Calculated properties

crystal, symmetry, system, theory, remark, average In–N bond length [angstrom], average Bi–N bond length [angstrom]
Bi0.25In0.75N, "P6_3mc, hexagonal", random alloy, r²SCAN, "The cell didn't keep the structure that is given, since its atoms moved up to 1.4 Å from their sites, so its values are those of a distorted form", 2.18, 2.38